DFT results

Q: What does r²SCAN give for Al5C3N (P63mc)?
A: The energy above hull (E_hull) is 55 meV atom⁻¹, the atomisation energy per atom is 5.54 eV per atom and the crystal density is 3.02 g/cm^3.
In experiments on Al5C3N (P63mc), the density is 3.039 g/cm³ (X-ray density, X-ray diffraction).

Task: estimate the r²SCAN+rVV10 result for Sb2PoSe2 (R3m).
Answer: energy above hull (E_hull) 6 meV atom⁻¹, atomisation energy per atom 2.89 eV per atom, crystal density 6.90 g/cm^3 and formation enthalpy with spin-orbit coupling -0.182 eV per atom

Task: estimate the r²SCAN+rVV10 result for Rb(NH3)2Br (C2/c).
Answer: energy above hull (E_hull) 16 meV atom⁻¹, atomisation energy per atom 3.26 eV per atom and crystal density 2.51 g/cm^3

Q: What does r²SCAN+rVV10 give for Gd3NpO4Br4 (Amm2)?
A: The energy above hull (E_hull) is 0.0 meV atom⁻¹, the atomisation energy per atom is 6.07 eV per atom, the crystal density is 7.46 g/cm^3 and the formation enthalpy with spin-orbit coupling is -3.123 eV per atom.

Q: What does r²SCAN give for SmTbCF2 (P3m1) (remark: 4f levels left out)?
A: The energy above hull (E_hull) is 3 meV atom⁻¹ and the crystal density is 7.75 g/cm^3.

Task: estimate the r²SCAN result for Rb2Al2As2O7 (P-3m1).
Answer: energy above hull (E_hull) 0.0 meV atom⁻¹, atomisation energy per atom 4.96 eV per atom and crystal density 3.61 g/cm^3

Task: estimate the r²SCAN+rVV10 result for Rb4GaBr7 (C2).
Answer: energy above hull (E_hull) 72 meV atom⁻¹, atomisation energy per atom 3.00 eV per atom and crystal density 3.66 g/cm^3

Task: estimate the r²SCAN+rVV10 result for GaHTe (Cm).
Answer: energy above hull (E_hull) 23 meV atom⁻¹, atomisation energy per atom 2.88 eV per atom, crystal density 4.26 g/cm^3 and formation enthalpy with spin-orbit coupling -0.252 eV per atom

Task: estimate the r²SCAN+rVV10 result for TlHSO4 (P21/c).
Answer: energy above hull (E_hull) 0.0 meV atom⁻¹, atomisation energy per atom 4.09 eV per atom, crystal density 5.15 g/cm^3 and formation enthalpy with spin-orbit coupling -1.319 eV per atom

Q: What does r²SCAN+rVV10 give for K2Cu2ZrTe4 (C222)?
A: The energy above hull (E_hull) is 14 meV atom⁻¹, the atomisation energy per atom is 3.75 eV per atom, the crystal density is 4.98 g/cm^3 and the formation enthalpy with spin-orbit coupling is -0.848 eV per atom.

Task: estimate the r²SCAN+U+rVV10 result for CuUI6 (C2).
Answer: energy above hull (E_hull) 0.0 meV atom⁻¹, crystal density 5.65 g/cm^3 and formation enthalpy with spin-orbit coupling -0.791 eV per atom

Task: estimate the r²SCAN result for TlGaO2 (Ima2).
Answer: energy above hull (E_hull) 0.0 meV atom⁻¹, atomisation energy per atom 4.22 eV per atom, crystal density 8.09 g/cm^3 and formation enthalpy with spin-orbit coupling -1.532 eV per atom

Q: What does r²SCAN give for K3NaMo2O8 (C2/c)?
A: The energy above hull (E_hull) is 1 meV atom⁻¹, the atomisation energy per atom is 4.96 eV per atom and the crystal density is 3.22 g/cm^3.

Q: What does r²SCAN+rVV10 give for CsCeCl5 (C2/c)?
A: The energy above hull (E_hull) is 57 meV atom⁻¹, the atomisation energy per atom is 4.00 eV per atom and the crystal density is 3.36 g/cm^3.

Task: estimate the r²SCAN+rVV10 result for TlBr2Cl (Pnna).
Answer: energy above hull (E_hull) 11 meV atom⁻¹, atomisation energy per atom 2.34 eV per atom, crystal density 5.56 g/cm^3 and formation enthalpy with spin-orbit coupling -0.667 eV per atom

Task: estimate the r²SCAN+rVV10 result for C21H15FO2S (P21).
Answer: energy above hull (E_hull) 224 meV atom⁻¹, atomisation energy per atom 5.27 eV per atom and crystal density 1.51 g/cm^3

Q: What does r²SCAN give for Ba12SrCa3Ru8O36 (P-3m1)?
A: The energy above hull (E_hull) is 0.0 meV atom⁻¹, the atomisation energy per atom is 5.45 eV per atom and the crystal density is 6.00 g/cm^3.

Task: estimate the r²SCAN result for SrCu(CO3)2 (P-1).
Answer: energy above hull (E_hull) 18 meV atom⁻¹, atomisation energy per atom 5.59 eV per atom and crystal density 3.80 g/cm^3

Q: What does r²SCAN+rVV10 give for SrCaCuO2Br2 (I4mm)?
A: The energy above hull (E_hull) is 7 meV atom⁻¹, the atomisation energy per atom is 4.64 eV per atom and the crystal density is 4.82 g/cm^3.

Task: estimate the r²SCAN result for Y2Cu2O5 (C2/m).
Answer: energy above hull (E_hull) 61 meV atom⁻¹, atomisation energy per atom 5.79 eV per atom and crystal density 5.85 g/cm^3

Task: estimate the r²SCAN result for Sr7NbSi2N9 (P21/m).
Answer: energy above hull (E_hull) 0.0 meV atom⁻¹, atomisation energy per atom 5.00 eV per atom and crystal density 4.73 g/cm^3

Task: estimate the r²SCAN result for Cu2B2Se3S (C2).
Answer: energy above hull (E_hull) 43 meV atom⁻¹, atomisation energy per atom 4.08 eV per atom and crystal density 5.37 g/cm^3

Q: What does r²SCAN give for table salt?
A: The energy above hull (E_hull) is 0.0 meV atom⁻¹, the atomisation energy per atom is 3.28 eV per atom and the crystal density is 2.20 g/cm^3.
As measured, it has a cohesive energy of 153.2 kcal/mol and a density of 2.15 g/cm³ (initial density of shock specimen).

Q: What does r²SCAN give for Ca3ScRhO6 (R-3c)?
A: The energy above hull (E_hull) is 0.0 meV atom⁻¹, the atomisation energy per atom is 5.85 eV per atom and the crystal density is 4.54 g/cm^3.